Calculated properties

Compound, Space group, Theory, Result
Ba7Ca2Cr2Mn3O20, C2/m, r2SCAN+U, average Bader charge of Ba 1.60 e; average Bader charge of Ca 1.55 e; average Bader charge of Mn 1.95 e; average Bader charge of Cr 2.07 e; average Bader charge of O -1.22 e
CoGeLa, P4/nmm, r2SCAN, average Bader charge of La 1.29 e; average Bader charge of Co -0.27 e; average Bader charge of Ge -1.02 e
MgTiRhIr, F-43m, r2SCAN, average Bader charge of Mg 1.60 e; average Bader charge of Ti 1.57 e; average Bader charge of Rh -1.24 e; average Bader charge of Ir -1.94 e
Y2Pt6B, P-3m1, r2SCAN, average Bader charge of Y 1.84 e; average Bader charge of Pt -0.68 e; average Bader charge of B 0.42 e
SrCa3Pd, Pm, r2SCAN, average Bader charge of Sr 1.01 e; average Bader charge of Ca 0.63 e; average Bader charge of Pd -2.65 e
F7K3Li2, P2/m, r2SCAN, average Bader charge of K 0.89 e; average Bader charge of Li 0.91 e; average Bader charge of F -0.64 e
Au2BiSn, R3m, r2SCAN+rVV10, average Bader charge of Au -0.67 e; average Bader charge of Sn 0.76 e; average Bader charge of Bi 0.58 e
F12UZr2, C2/m, r2SCAN+U, average Bader charge of U 3.01 e; average Bader charge of Zr 2.93 e; average Bader charge of F -0.74 e
Ag3AuSr3, C2/m, r2SCAN, average Bader charge of Sr 1.34 e; average Bader charge of Ag -0.98 e; average Bader charge of Au -1.09 e
Ge4NiRh3Y2, P-4m2, r2SCAN, average Bader charge of Y 1.79 e; average Bader charge of Ni -0.23 e; average Bader charge of Rh -1.04 e; average Bader charge of Ge -0.06 e
GeI3Rb, P212121, r2SCAN+rVV10, average Bader charge of Rb 0.83 e; average Bader charge of Ge 0.77 e; average Bader charge of I -0.53 e
Ga2LiPt, Fm-3m, r2SCAN, average Bader charge of Li 0.86 e; average Bader charge of Pt -1.57 e; average Bader charge of Ga 0.36 e
CaGaY, Cmcm, r2SCAN, average Bader charge of Ca 0.97 e; average Bader charge of Y 0.73 e; average Bader charge of Ga -1.67 e
ordered HgTe0.75S0.25, R3m, r2SCAN+rVV10, average Bader charge of Hg 0.26 e; average Bader charge of Te -0.15 e; average Bader charge of S -0.60 e
Au7Ga3, P63mc, r2SCAN, average Bader charge of Au -0.33 e; average Bader charge of Ga 0.76 e
Ag2F5, C2/c, r2SCAN, average Bader charge of Ag 1.43 e; average Bader charge of F -0.57 e
RhSiZr, P-62m, r2SCAN, average Bader charge of Zr 1.63 e; average Bader charge of Rh -1.06 e; average Bader charge of Si -0.57 e
Mo2CrSi6, C222, r2SCAN, average Bader charge of Mo 0.14 e; average Bader charge of Cr 0.51 e; average Bader charge of Si -0.13 e
Ga2Pd2Y, I4/mmm, r2SCAN, average Bader charge of Y 1.77 e; average Bader charge of Pd -0.79 e; average Bader charge of Ga -0.09 e
RbHgZnCl5, C2/c, r2SCAN+rVV10, average Bader charge of Rb 0.87 e; average Bader charge of Hg 0.97 e; average Bader charge of Zn 1.18 e; average Bader charge of Cl -0.61 e
Ir2La3Y, C2/m, r2SCAN, average Bader charge of La 1.08 e; average Bader charge of Y 1.53 e; average Bader charge of Ir -2.38 e
Al12Ba2Pd7, P-6, r2SCAN, average Bader charge of Ba 1.15 e; average Bader charge of Pd -2.57 e; average Bader charge of Al 1.31 e
CaFeCmO4, Cmc21, r2SCAN+U, average Bader charge of Ca 1.58 e; average Bader charge of Fe 1.87 e; ⟨q_Bader⟩(Cm) 2.07 e; average Bader charge of O -1.38 e
SnTe3, Cmcm, r2SCAN+rVV10, average Bader charge of Sn 0.71 e; average Bader charge of Te -0.24 e